Computed values

CHf2N3Zr2 (P3m1, No. 156), biaxially strained by +1.5% in the (0001) plane by r²SCAN -> a 3.231 Å, c-axis length 10.92 Å, density ρ 9.983 g/cc, mean NN distance 2.288 Å, shortest Zr–neighbor distance in the first coordination shell 2.291 Å, first-shell Zr bond distance (max.) 2.365 Å
CeCl6Na2Rb (R3, No. 146) by r2SCAN+U -> Na–Cl nearest-neighbor distance 2.74 Å, Ce–Cl nearest-neighbor distance 2.78 Å, Rb–Cl nearest-neighbor distance 3.19 Å
AgAuO4Pt (P2/m, No. 10) by HSE06 -> calculated E_gap 0.7 eV
FeP3O9 (Cc), (010) surface, ending in FeO over O, from the bulk band edges by r2SCAN+U -> surface ionization potential 9.5 eV
C6H7BrO3 (P212121) by r2SCAN+rVV10 -> hull distance 347 meV per atom, E_coh per atom 4.56 eV per atom, density ρ 2.09 g/cc
Y3Zr3NiSb2 (P-62m), (11-21) surface, no spin by GGA-PBEsol -> γ_surf 1.3 J m⁻²
Co5FeS8 (F-43m, No. 216) by r²SCAN -> average phonon frequency of the Co atoms 238 cm^-1, average phonon frequency of the Fe atoms 197 cm^-1, average phonon frequency of the S atoms 297 cm^-1
Ca2O10Si2TiZr (P-1, No. 2), aluminum-on-titanium substitution by r2SCAN with HSE06 band edges -> zero-phonon line for electron capture in charge state 0 3.70 eV
Rh8Cu (I4/mmm) by HSE06 -> density of states within about 0.2 eV of the Fermi energy 0.998 states/eV per atom
CaCl3Na(10-17) surface (R-3, No. 148) by r2SCAN+rVV10 (remark: perhaps lowered by a distortion) -> γ_surf 0.3 J m⁻²
Cu2GaO4Sc (P-3m1, No. 164), cobalt-on-scandium substitution, under the most favorable growth conditions for the defect by r2SCAN with HSE06 band edges -> defect formation energy ΔHD,q (q = 0, EF = EV) -0.02 eV, defect formation energy ΔHD,q (q = -1, EF = EV) 1.63 eV
AlNiY (P-62m, No. 189) by r²SCAN -> maximum phonon energy 38 meV
Sc6AlN7 (I4/mmm) by MACE-MPA-0 (machine-learned potential) -> arithmetic mean of the Voigt and Reuss shear moduli 154.3 GPa, VRH-averaged elastic modulus E 367.1 GPa, elastic constant C11 405.9 GPa, elastic constant C12 61.36 GPa, elastic constant C13 114.7 GPa, elastic constant C33 383.6 GPa
Al2PtTi (Fm-3m, No. 225) by PBEsol+SOC -> net magnetic moment μ 0.5 Bohr magnetons per atom
HfSi2GeO8 (Cmm2) by revTPSS -> calculated E_gap 2.9 eV
BaLaPt10 (Pmmm) by r²SCAN -> ε1 at 633 nm -5.7, dielectric loss factor ε″ at 633 nm wavelength 25